Computed values

cubic Sc$_3$GaC (Pm$\bar{3}$m) by r2SCAN => absorptive part of the interband relative permittivity at 0.5 eV 24, absorptive part of the interband relative permittivity at 0.75 eV 18, absorptive part of the interband relative permittivity at 1 eV 15, absorptive part of the interband relative permittivity at 1.25 eV 14, absorptive part of the interband relative permittivity at 1.5 eV 15, absorptive part of the interband relative permittivity at 2 eV 14
URu3B2 (P6/mmm) by r2SCAN => Drude plasma energy ħΩ_p 3.32 eV, √⟨v_F²⟩ 3.11 ×10⁵ m/s, interconnect figure of merit ρλ 16.6 ×10⁻¹⁶ Ω m², lowest plasma frequency ω$_p$ 2.94 eV, largest principal plasma frequency 3.97 eV, electrical resistivity times electron mean free path (ρ·λ) for transport along the best axis 12.4 ×10⁻¹⁶ Ω m²
amorphous As$_{14}$Sb$_{36}$Se$_{50}$ (at.%) by r2SCAN+rVV10 (remark: a learned potential made the glass) => high-frequency dielectric constant 11.1, static dielectric constant 28.3
tetragonal HfPd$_{15}$Pb$_4$ (P4/mmm) by r2SCAN => magnetization M 0.00 μB/atom
cubic W$_2$Ru$_6$B (Fm$\bar{3}$m) by r2SCAN => average Bader volume of W 14.0 Å3, average Bader volume of Ru 14.4 Å3, average Bader volume of B 5.5 Å3
PoSe2 (C2/m) by rVV10 => Hill shear modulus 18.84 GPa, polycrystalline Young's modulus (Hill) 47.91 GPa, polycrystalline Poisson's ratio ν (Hill average) 0.271
rhombohedral Ni$_5$Ti(PO$_4$)$_6$ (R3) by r2SCAN+U => Ni 3d orbital occupancy per atom 8.1, Ni 3d-band center vs. E$_F$ (occupied states) -2.85 eV, Ti 3d orbital occupancy per atom 1.9, Ti 3d-band center vs. E$_F$ (occupied states) -4.36 eV, P 3p orbital occupancy per atom 1.0, P 3p-band center vs. E$_F$ (occupied states) -5.36 eV
tetragonal ScTi$_2$Al$_4$ (I4/mmm), hafnium on the titanium site (HfTi), site fraction 1/8 by PBEsol => density of states within about 0.4 eV of the Fermi energy 0.888 states/eV per atom